Calculated properties

Zr4Cu3PdAl4 in P2/m by PBEsol -> volume of the conventional unit cell 193.2 Å³, number of atoms in the cell 12
Hg3STe2 in Cmc21 by Stillinger-Weber (force field) -> unit cell volume (24 atoms) 732.2 Å³
Sr2SiS3F2 in Pnma by r²SCAN -> cell volume V 629.1 Å³, number of formula units Z 4, volume per atom 19.66 Å³
Ga4AlSb5 in R3m by PBEsol -> unit cell volume (hexagonal axes) 859.8 Å³, number of formula units Z 3
Li2GaAlO4 in R-3m by HSE06 -> unit cell volume (hexagonal axes, 24 atoms) 201.4 Å³
Ga5Si in P-62m by rev-vdW-DF2 -> unit-cell volume (6 atoms) 112.0 Å³, volume per atom 18.66 Å³
KLaBiFeO6 in C2/m by r2SCAN+U -> conventional cell volume (Z = 4) 533.2 Å³, volume per atom 13.33 Å³
Nb3P2 in Pnma by r²SCAN -> unit cell volume 318.4 Å³, number of atoms in the cell 20
La2Cu2In in P4/mbm by r²SCAN -> volume of the unit cell 242.9 Å³, number of atoms in the cell 10, volume per atom 24.29 Å³
Zr2NbCo2 in Immm by PBEsol -> volume of the conventional unit cell (Z = 2) 164.3 Å³
TaNbN2 in P-6 by PBEsol -> unit cell volume 134.8 Å³, number of formula units Z 3, volume per atom 11.23 Å³
Bi2GeS in I-42d by SG4 (remark: doubtful: it relaxed to a cell whose proportions differ from the given one's by over 8%) -> volume of the unit cell 511.6 Å³, number of atoms in the cell 16
KMnP2Se7 in P1 by r2SCAN+rVV10 -> unit cell volume 292.7 Å³, number of formula units Z 1
Sc4HfN4 in I4/m by r²SCAN -> volume of the conventional unit cell (Z = 2) 230.4 Å³, volume per atom 12.80 Å³
LiLa2ZnGa2 in P-6m2 by MACE-MPA-0 (machine-learned potential) (remark: doubtful: it relaxed to a cell whose proportions differ from the given one's by over 8%) -> conventional cell volume (6 atoms) 140.4 Å³, volume per atom 23.40 Å³
hexagonal Ti5Si3 by revTPSS -> conventional cell volume (Z = 2) 241.9 Å³
FrCs3Cl4 in Cmmm by PET-MAD-S 1.6 (machine-learned potential) -> cell volume V (16 atoms) 694.2 Å³
TiNb3Al8 in I4/mmm by r²SCAN -> unit cell volume (Z = 4) 769.9 Å³
Ca2Mg5P3N2 in I4/mmm by r²SCAN -> unit cell volume (Z = 2) 401.0 Å³
Th2CF in R-3m by r2SCAN+rVV10 -> unit-cell volume (hexagonal axes, Z = 3) 216.2 Å³
Heusler AuAgZn2 by PBEsol -> volume of the conventional unit cell 243.0 Å³, number of atoms in the cell 16, volume per atom 15.19 Å³
Na2Li2CaP2 in R-3m by r2SCAN+rVV10 -> volume of the conventional unit cell (hexagonal axes) 405.3 Å³, number of formula units Z 3, volume per atom 19.30 Å³
Cs2NaAlCl6 in Fm-3m by PET-MAD-S 1.6 (machine-learned potential) -> unit-cell volume (Z = 4) 1090 Å³
CsKO in P213 by r2SCAN+rVV10 -> unit cell volume 312.8 Å³, number of formula units Z 4